thallium bismuth ditelluride (TlBiTe2) in R3m
functional: HSE06+D3
decomposition energy (negative if stable): 23 meV per atom